First-principles data

Task: estimate the PET-OMAD-S (machine-learned potential) result for Sc4AsTe4 (space group C2/m, monoclinic).
Answer: unit cell volume (18 atoms) 456.5 Å³

Q: What does rVV10 give for the Ho-Pt compound HoPt3 (space group Pm-3m, cubic)?
A: The unit-cell volume is 71.72 Å³ and the number of atoms in the cell is 4.

Q: What does r2SCAN give for CaPdIn4 (space group Cmcm)?
A: The unit cell volume (24 atoms) is 567.1 Å³.

Q: What does PET-OMAD-S (machine-learned potential) give for hcp Pd (space group P63/mmc)?
A: The conventional cell volume is 29.20 Å³ and the number of atoms in the cell is 2.

Task: estimate the HSE06+D3 result for SiHBr3 (space group P63, hexagonal).
Answer: volume of the unit cell 330.4 Å³ and number of formula units Z 2

Task: estimate the r2SCAN+rVV10 result for Cs4BrClF2 (space group P2/m, monoclinic).
Answer: unit cell volume (8 atoms) 271.4 Å³

Q: What does HSEsol give for Ba3SiTeS4 (space group I4/mcm, tetragonal)?
A: The volume of the conventional unit cell (36 atoms) is 1025 Å³ and the volume per atom is 28.48 Å³.

Q: What does PBEsol+D3(BJ) give for ordered Al0.5In0.5N (space group P-6m2, hexagonal)?
A: The unit-cell volume is 65.72 Å³ and the number of atoms in the cell is 4.

Task: estimate the MACE-MPA-0+D3(BJ) (machine-learned potential) result for SnSi2O6 (space group C222, orthorhombic).
Answer: unit cell volume (18 atoms) 292.2 Å³ and volume per atom 16.23 Å³

Q: What does PBEsol give for Zr2Ni (space group I4/mcm)?
A: The cell volume V (Z = 4) is 212.2 Å³.

Q: What does SOGGA give for rubidium potassium gallium hydride (Rb3KGa4H4) (space group Pm, monoclinic)?
A: The cell volume V is 271.9 Å³, the number of formula units Z is 1 and the volume per atom is 22.66 Å³.

Q: What does AM05 give for CMo2 (space group P-3m1)?
A: The conventional cell volume (Z = 1) is 36.74 Å³.

Q: What does r2SCAN give for the Sm-Mg-Rh compound SmMg3Rh4 (space group P4/mmm, tetragonal)?
A: The unit cell volume (16 atoms) is 260.5 Å³.

Task: estimate the PBEsol result for cadmium magnesium zinc oxide (CdMgZn3O5) (space group P1, triclinic).
Answer: volume of the unit cell 126.1 Å³ and number of formula units Z 1

Task: estimate the r2SCAN result for sodium iridium boride (NaIr2B2) (space group I4/mmm, tetragonal).
Answer: cell volume 156.3 Å³ and number of formula units Z 2

Task: estimate the r2SCAN result for Fe3C (triiron carbide) (space group R-3c, rhombohedral).
Answer: unit cell volume (hexagonal axes, Z = 6) 244.1 Å³